Computed values

Formula & Space group & Method & Result \\
\hline
Ca$_{3}$Pd$_{4}$Ge$_{4}$ & Immm & r2SCAN & hull distance 27 meV atom⁻¹; energy of cohesion 4.25 eV per atom; total DOS at the Fermi energy 0.41 per eV per atom; γ$_{bare}$ 10.6 mJ/(mol K²); mass density 6.20 g cm⁻³ \\
FrEuF3 & Pm-3m & r2SCAN & hull distance 3 meV atom⁻¹; total DOS at the Fermi energy 0.23 per eV per atom; γ$_{bare}$ 2.75 mJ/(mol K²); mass density 6.48 g cm⁻³; energy of formation including the spin-orbit interaction -3.552 eV per atom \\
Y2Co14Ga3 & R3m & r2SCAN & hull distance 40 meV atom⁻¹; energy of cohesion 4.53 eV per atom; total DOS at the Fermi energy 0.69 per eV per atom; γ$_{bare}$ 31.0 mJ/(mol K²); mass density 8.07 g cm⁻³ \\
CaPt3As & P4/nmm & r2SCAN & hull distance 18 meV atom⁻¹; energy of cohesion 5.20 eV per atom; total DOS at the Fermi energy 0.56 per eV per atom; γ$_{bare}$ 6.55 mJ/(mol K²); mass density 12.57 g cm⁻³; energy of formation including the spin-orbit interaction -0.759 eV per atom \\
CaPdPt & Imma & r2SCAN & hull distance 0.0 meV atom⁻¹; energy of cohesion 4.83 eV per atom; total DOS at the Fermi energy 0.62 per eV per atom; γ$_{bare}$ 4.38 mJ/(mol K²); mass density 10.11 g cm⁻³; energy of formation including the spin-orbit interaction -0.862 eV per atom \\
Sr$_{3}$Pt$_{2}$Sn$_{4}$ & C2/m & r2SCAN & hull distance 39 meV atom⁻¹; energy of cohesion 4.12 eV per atom; total DOS at the Fermi energy 0.25 per eV per atom; γ$_{bare}$ 5.31 mJ/(mol K²); mass density 7.71 g cm⁻³; energy of formation including the spin-orbit interaction -0.790 eV per atom \\
Sc$_{4}$Ru$_{2}$PtIn & R$\bar{3}$m & r2SCAN & hull distance 81 meV atom⁻¹; energy of cohesion 5.37 eV per atom; total DOS at the Fermi energy 0.31 per eV per atom; γ$_{bare}$ 5.84 mJ/(mol K²); mass density 8.03 g cm⁻³; energy of formation including the spin-orbit interaction -0.764 eV per atom \\
CuMnIn$_{4}$S$_{8}$ & R3m & r2SCAN & hull distance 24 meV atom⁻¹; energy of cohesion 3.63 eV per atom; total DOS at the Fermi energy 0.22 per eV per atom; γ$_{bare}$ 7.4 mJ/(mol K²); mass density 4.64 g cm⁻³ \\
TiFe3C & Pm-3m & r2SCAN & hull distance 348 meV atom⁻¹; energy of cohesion 5.30 eV per atom; total DOS at the Fermi energy 0.45 per eV per atom; γ$_{bare}$ 5.35 mJ/(mol K²); mass density 6.73 g cm⁻³ \\
ScZr2Sb2 & P4/mbm & r2SCAN & hull distance 83 meV atom⁻¹; energy of cohesion 4.91 eV per atom; total DOS at the Fermi energy 0.51 per eV per atom; γ$_{bare}$ 6.00 mJ/(mol K²); mass density 6.80 g cm⁻³; energy of formation including the spin-orbit interaction -0.812 eV per atom \\
Y$_{5}$Rh$_{2}$In & I4/mcm & r2SCAN & hull distance 17 meV atom⁻¹; energy of cohesion 4.91 eV per atom; total DOS at the Fermi energy 0.84 per eV per atom; γ$_{bare}$ 15.92 mJ/(mol K²); mass density 6.20 g cm⁻³ \\
Ce$_{3}$AmO$_{8}$ & R$\bar{3}$m & r2SCAN & hull distance 9 meV atom⁻¹; energy of cohesion 6.63 eV per atom; total DOS at the Fermi energy 0.19 per eV per atom; γ$_{bare}$ 5.5 mJ/(mol K²); mass density 8.24 g cm⁻³; energy of formation including the spin-orbit interaction -3.588 eV per atom \\
CuFeCrS$_{4}$ & P4$_{1}$22 & r2SCAN & hull distance 42 meV atom⁻¹; energy of cohesion 4.08 eV per atom; total DOS at the Fermi energy 0.11 per eV per atom; γ$_{bare}$ 1.82 mJ/(mol K²); mass density 4.33 g cm⁻³ \\
Sr$_{2}$RhPdSn$_{4}$ & Amm2 & r2SCAN & hull distance 5 meV atom⁻¹; energy of cohesion 3.97 eV per atom; total DOS at the Fermi energy 0.39 per eV per atom; γ$_{bare}$ 7.28 mJ/(mol K²); mass density 7.15 g cm⁻³; energy of formation including the spin-orbit interaction -0.693 eV per atom \\
Gd$_{3}$ScO & Pm$\bar{3}$m & r2SCAN & hull distance 116 meV atom⁻¹; energy of cohesion 4.96 eV per atom; total DOS at the Fermi energy 0.98 per eV per atom; γ$_{bare}$ 11.50 mJ/(mol K²); mass density 7.42 g cm⁻³ \\
1T-MnSe$_{2}$ & - & r2SCAN+rVV10 & hull distance 0.0 meV atom⁻¹; energy of cohesion 3.64 eV per atom; total DOS at the Fermi energy 0.28 per eV per atom; γ$_{bare}$ 1.95 mJ/(mol K²); mass density 5.66 g cm⁻³ \\
Sc$_{6}$Ru$_{5}$As & Immm & r2SCAN & hull distance 35 meV atom⁻¹; energy of cohesion 5.57 eV per atom; total DOS at the Fermi energy 0.32 per eV per atom; γ$_{bare}$ 8.9 mJ/(mol K²); mass density 7.07 g cm⁻³ \\
Ta$_{5}$Cr$_{4}$Ru & P4/mmm & r2SCAN & hull distance 69 meV atom⁻¹; energy of cohesion 6.07 eV per atom; total DOS at the Fermi energy 0.58 per eV per atom; γ$_{bare}$ 13.8 mJ/(mol K²); mass density 13.47 g cm⁻³; energy of formation including the spin-orbit interaction -0.080 eV per atom \\
CrFe$_{2}$Ir$_{9}$ & P4/mmm & r2SCAN & hull distance 24 meV atom⁻¹; energy of cohesion 6.55 eV per atom; total DOS at the Fermi energy 0.85 per eV per atom; γ$_{bare}$ 24.1 mJ/(mol K²); mass density 19 g cm⁻³; energy of formation including the spin-orbit interaction -0.140 eV per atom \\
ZrMoCr$_{4}$ & F$\bar{4}$3m & r2SCAN & hull distance 277 meV atom⁻¹; energy of cohesion 3.97 eV per atom; total DOS at the Fermi energy 0.86 per eV per atom; γ$_{bare}$ 12.18 mJ/(mol K²); mass density 7.75 g cm⁻³ \\
HfCuZn & Immm & r2SCAN & hull distance 68 meV atom⁻¹; energy of cohesion 4.10 eV per atom; total DOS at the Fermi energy 0.70 per eV per atom; γ$_{bare}$ 4.95 mJ/(mol K²); mass density 10.88 g cm⁻³; energy of formation including the spin-orbit interaction -0.187 eV per atom \\
Sc$_{3}$RhInAl$_{2}$Ge$_{2}$ & Amm2 & r2SCAN & hull distance 24 meV atom⁻¹; energy of cohesion 4.72 eV per atom; total DOS at the Fermi energy 0.33 per eV per atom; γ$_{bare}$ 6.93 mJ/(mol K²); mass density 5.63 g cm⁻³ \\
K$_{3}$Cr$_{2}$HfSe$_{6}$ & C2/m & r2SCAN+rVV10 & hull distance 28 meV atom⁻¹; energy of cohesion 4.02 eV per atom; total DOS at the Fermi energy 0.48 per eV per atom; γ$_{bare}$ 13.4 mJ/(mol K²); mass density 4.94 g cm⁻³; energy of formation including the spin-orbit interaction -1.256 eV per atom \\
W$_{2}$Cr & I4/mmm & r2SCAN & hull distance 146 meV atom⁻¹; energy of cohesion 6.33 eV per atom; total DOS at the Fermi energy 0.47 per eV per atom; γ$_{bare}$ 3.30 mJ/(mol K²); mass density 16.05 g cm⁻³; energy of formation including the spin-orbit interaction 0.153 eV per atom \\